First-principles data

Q: What does r2SCAN+D4 give for tetragonal scheelite BiO4V in I41/a?
A: The magnetization M is 0.00 μB per atom.